First-principles data

AuSb [Fm3̄m], neutral antimony-on-gold antisite defect, 32-atom cell, Sb-rich | DFT (PBEsol) (remark: doubtful) | formation enthalpy: 0.3 eV
Ba₂CoSi₂O₇ [P4̄2₁m], neutral cobalt vacancy defect, Co-rich | r2SCAN+U | formation enthalpy: 4.8 eV